DFT results

Nd₂O₃ in #167 by DFT (r2SCAN) -> cell volume V (hexagonal axes, 30 atoms) 500.1 Å³
CuMn₃O₄ in #69 by hybrid DFT (HSE06) -> cell volume V (32 atoms) 362.2 Å³, volume per atom 11.32 Å³
WLi₂O₄-IV by r2SCAN+rVV10 -> cell volume V 276.1 Å³, number of atoms in the cell 28
RhSi in #14 by PET-MAD (a learned potential that was trained on r2SCAN), at its own relaxed structure and not DFT's -> cell volume V (Z = 4) 106.1 Å³, volume per atom 13.26 Å³
Au₅Pd₄ in #139 by DFT (r2SCAN) -> cell volume V 293.6 Å³, number of formula units Z 2
anatase HfO2 in I41/amd by SCAN -> cell volume V (12 atoms) 164.1 Å³, volume per atom 13.67 Å³
NaNbO3 in R3c by DFT-PBEsol -> cell volume V (hexagonal axes, Z = 6) 357.6 Å³, volume per atom 11.92 Å³
Al₅CuNi₂ in #3 by SevenNet-l3i5 (machine-learned potential) -> cell volume V 107.1 Å³, number of atoms in the cell 8
Co₂RuFeZr₂Sc₂ in #107 by DFT (r2SCAN) -> cell volume V (16 atoms) 253.3 Å³
Bi₂SeBr in #166 by r2SCAN+rVV10 -> cell volume V (hexagonal axes) 795.8 Å³, number of atoms in the cell 24
Ru5Ir in P-62m by r2SCAN+SOC -> cell volume V (6 atoms) 81.65 Å³
FeCuLiF₆ in #5 by r2SCAN+U -> cell volume V 190.6 Å³, number of formula units Z 2
Ti₂InC in #166 by PET-OMat-S (machine-learned potential) -> cell volume V (hexagonal axes) 182.8 Å³, number of atoms in the cell 12
Sn₂Cs₂Cl₅I in #38 by DFT (LDA) -> cell volume V (20 atoms) 679.2 Å³
CuRh in #156 by PET-OMAD-S (machine-learned potential) -> cell volume V 50.52 Å³, number of atoms in the cell 4
Ca2RuO4 in I4/mmm by DFT (r2SCAN) -> cell volume V 175.1 Å³, number of formula units Z 2
ScNiAl4 in P21/m by DFT-PBEsol (remark: doubtful: it relaxed to a cell whose proportions differ from the given one's by over 8%) -> cell volume V (12 atoms) 190.9 Å³
Tl₂MgAs₂ in #166 by PET-MAD-S 1.6 (machine-learned potential) -> cell volume V (hexagonal axes, 15 atoms) 393.4 Å³, volume per atom 26.23 Å³
Pt₉Sr₅P₇ in #174 by r2SCAN+rVV10 -> cell volume V (21 atoms) 386.4 Å³, volume per atom 18.40 Å³
Ca₂Si in #225 by DFT (r2SCAN) -> cell volume V 367.1 Å³, number of atoms in the cell 12, volume per atom 30.59 Å³
GaLuIn2O6 in R3 by DFT-PBEsol -> cell volume V (hexagonal axes, Z = 3) 361.7 Å³, volume per atom 12.06 Å³
Mo₂CuO₇ in #13 by DFT (r2SCAN) -> cell volume V 912.6 Å³, number of atoms in the cell 60
NaCsH₂O₂ in #6 by MACE-MPA-0 (machine-learned potential) (remark: doubtful: it relaxed to a cell whose proportions differ from the given one's by over 8%) -> cell volume V 122.8 Å³, number of formula units Z 1, volume per atom 20.46 Å³
Rh₅MoV₆ in #10 by DFT (r2SCAN) -> cell volume V 164.4 Å³, number of atoms in the cell 12, volume per atom 13.70 Å³
AlBaSi₂ in #62 by DFT (r2SCAN) -> cell volume V (32 atoms) 764.5 Å³
wurtzite AlSb in #186 by PET-OMAD-S (machine-learned potential) -> cell volume V (4 atoms) 116.5 Å³, volume per atom 29.12 Å³
Bi₂Pd₅Co in #51 by DFT-PBE -> cell volume V 278.6 Å³, number of atoms in the cell 16
AlInZnO₄ in #74 by MACE-MPA-0 (machine-learned potential) -> cell volume V (28 atoms) 322.6 Å³
CoTa₇ in #229 by DFT (r2SCAN) -> cell volume V 272.1 Å³, number of formula units Z 2
Cd₃MgO₄ in #38 by SevenNet-l3i5 (machine-learned potential) -> cell volume V (16 atoms) 253.4 Å³, volume per atom 15.84 Å³
Sr2CoAuN in P4/mmm by DFT (r2SCAN) -> cell volume V 102.7 Å³, number of formula units Z 1
Mo₂WCrO₁₂ in #1 by PET-OMat-S (machine-learned potential) -> cell volume V 219.9 Å³, number of formula units Z 1